[r2SCAN+rVV10] SbAsS₃ in P2₁/c: conventional cell volume = 501.6 Å³, number of formula units Z = 4
[DFT (r2SCAN)] Y₂Pt₃Cu₁₄ in R3m: volume of the unit cell (hexagonal axes) = 798.6 Å³, number of formula units Z = 3, volume per atom = 14.01 Å³
[DFT (r2SCAN)] Fe₂GeN₃ in Cmc2₁: conventional cell volume (Z = 4) = 272.2 Å³, volume per atom = 11.34 Å³
[Tersoff (force field)] GeSi₃ in P3m1: unit-cell volume = 82.56 Å³, number of formula units Z = 1
[PET-OMat-S (machine-learned potential)] Au₂AgSn in Fm3̄m: unit cell volume = 317.3 Å³, number of formula units Z = 4, volume per atom = 19.83 Å³
[SevenNet-0+D3(BJ) (machine-learned potential)] SiC (carborundum) in R3m: cell volume V (hexagonal axes) = 249.7 Å³, number of formula units Z = 12
[DFT (r2SCAN)] TaCo₄Ge₄ in C2/m: unit cell volume (Z = 4) = 470.5 Å³
[PET-OMat-S+D3(BJ) (machine-learned potential)] YKSe2 in P-3m1: unit cell volume (4 atoms) = 114.5 Å³
[DFT (r2SCAN)] KAcSnS4 in P21: cell volume V (Z = 2) = 423.9 Å³, volume per atom = 30.28 Å³
[DFT-PBEsol] GaAlP₂ in P3m1: volume of the conventional unit cell = 81.17 Å³, number of atoms in the cell = 4
[DFT-PBEsol] NbMoAl₆ in Cmmm: volume of the unit cell (Z = 2) = 243.8 Å³
[DFT-PBEsol] CsLiTeBr4Cl2 in C2: unit-cell volume (18 atoms) = 642.2 Å³
[r2SCAN+U] NiPtGeO₅ in P2₁/c: conventional cell volume = 320.3 Å³, number of formula units Z = 4, volume per atom = 10.01 Å³
[DFT (LDA)] LuAu₂ in I4/mmm: unit cell volume = 112.1 Å³, number of formula units Z = 2
[PET-OMat-S (machine-learned potential)] NbVAsP in Imm2: unit cell volume = 126.2 Å³, number of atoms in the cell = 8
[DFT (r2SCAN)] Ba₃Mg₄Cu₂Ge₆ in I4/mmm: volume of the unit cell (30 atoms) = 692.4 Å³
[hybrid DFT (HSE06)] CsRb₂Br₃F₆ in C2/m: unit cell volume (24 atoms) = 704.1 Å³
[PET-OMAD-S (machine-learned potential)] Ga₇N₃As₄ in R3: unit cell volume (hexagonal axes, Z = 3) = 709.9 Å³, volume per atom = 16.90 Å³
[r2SCAN+U] BeCo₂O₄ in Pnma: cell volume V = 227.4 Å³, number of formula units Z = 4
[DFT (r2SCAN)] Zr₄Mo₃C₂N₂ in I4/mmm: unit cell volume = 298.1 Å³, number of formula units Z = 2
[EAM (force field)] Ti₂Co₂Pd in P4/mbm: unit cell volume (10 atoms) = 149.1 Å³
[DFT (r2SCAN)] CuMoO3 in P-1: volume of the conventional unit cell (Z = 4) = 264.6 Å³
[PET-OMAD-S (machine-learned potential)] Ga₄PAs₂Sb in R3m: unit cell volume (hexagonal axes) = 561.3 Å³, number of formula units Z = 3, volume per atom = 23.39 Å³
[r2SCAN+rVV10] CsKPa₂Se₆ in R32: unit cell volume (hexagonal axes) = 973.8 Å³, number of formula units Z = 3